## ZrCrN2 in P-3m1
PBE results
remark: not the ground state
magnetic moment per formula unit: 2.36 μB

## La3RuGe3 in C2/m
r²SCAN results
remark: the magnetic order is undecided
magnetic moment per formula unit: 0.00 μB

## LiHgBS3 in P-6c2
r2SCAN+rVV10 results
magnetic moment per formula unit: 0.00 μB

## MnNi5Cu2 in I4/mmm
r²SCAN results
remark: another spin order may be lower
magnetic moment per formula unit: 6.36 μB

## Li2Al2SiAs4 in Pnma
r²SCAN results
magnetic moment per formula unit: 0.00 μB

## BaSr2CoF8 in P2/m
r2SCAN+U results
magnetic moment per formula unit: 0.00 μB

## MgCuAs in Pnma
HSE06+D3 results
magnetic moment per formula unit: 0.00 μB

## Ba2BeNpS5 in Cmc21
r2SCAN+rVV10 results
magnetic moment per formula unit: 0.00 μB

## TiMnP in P-62m
r²SCAN results
magnetic moment per formula unit: 0.00 μB

## Cs3TaSnSb4 in P21
r²SCAN results
magnetic moment per formula unit: 0.00 μB

## NaMn2InTe4 in I-42m
optB88-vdW results
magnetic moment per formula unit: 0.00 μB

## Li3SbSe4 in Pmn21
r2SCANh results
magnetic moment per formula unit: 0.00 μB

## La4SnO8 in C2/m
r2SCAN+U+rVV10 results
magnetic moment per formula unit: 0.00 μB

## Co5Ir2 in C2/m
r²SCAN results
magnetic moment per formula unit: 11.61 μB

## Fe5Ga in Cmmm
r²SCAN results
magnetic moment per formula unit: 13.12 μB

## Sc2ON in P4/mmm
r²SCAN results
magnetic moment per formula unit: 0.00 μB

## Al3O4 in P1
r²SCAN results
magnetic moment per formula unit: 0.00 μB

## Ta2Ti3CN4 in P3m1
PBEsol+SOC results
remark: another spin order may be lower
magnetic moment per formula unit: 0.91 μB

## Cs7Ni4F15 in P21/c
r2SCAN+U results
magnetic moment per formula unit: 0.00 μB

## CoPt2Ni2 in I4mm
PBEsol results
remark: another spin order may be lower
magnetic moment per formula unit: 3.82 μB

## GdTeBr in Pmmn
r²SCAN results
magnetic moment per formula unit: 0.00 μB

## Mn6Ge11O28 in P-1
r2SCAN+U+rVV10 results
remark: the magnetic order is undecided
magnetic moment per formula unit: 0.00 μB

## Ba5Co2BiO10 in Cm
PBE+U results
remark: another spin order may be lower
magnetic moment per formula unit: 7.00 μB

## Lu3Mg2VS8 in R-3m
r²SCAN results
magnetic moment per formula unit: 0.00 μB